CeRu4Sb12 (space group Im-3); DFT-r2SCAN; total magnetic moment 0.00 μB per formula unit
CoPtCu (space group P4mm); DFT-r2SCAN (remark: another spin order may be lower); magnetic moment 2.09 μB per formula unit
TiCuAl2 (space group Imm2); DFT-PBEsol; total magnetization per formula unit 0.00 μB
Na2Si2O5·10H2O (space group C2); r2SCAN+rVV10; magnetic moment 0.00 μB/formula unit
alpha-gadolinium molybdate; r2SCAN+U (remark: the magnetic order is undecided); net moment per formula unit 14.00 μB
vacancy-ordered double perovskite Rb2SnBr6 (space group Fm-3m); rev-vdW-DF2; total spin moment per formula unit 0.00 μB
Ag2ThF6 (space group P-62m); r2SCAN+rVV10; total magnetic moment 0.00 μB per formula unit
KNaNp2Br8 (space group P-1); r2SCAN+rVV10; total spin moment per formula unit 8.00 μB